Within r2SCAN+U, AgCu4F7 in #44 is found to have an average Bader charge of Ag of 0.64 e, an average Bader charge of Cu of 1.11 e and an average Bader charge of F of -0.73 e. RbNp2SbS8 in #8 was studied in r2SCAN+rVV10, where its me* (DOS) equals 6.7 m_0, its effective DOS Nc (T = 300 K) equals 4.4e+20 per cm³, its splitting between the lowest CB and the next like-spin CB equals 0.11 eV, its energy separation to the opposite-spin conduction band minimum equals 1.00 eV, its hole mass equals 0.96 m_0 and its hole DOS effective mass equals 1.0 m_0.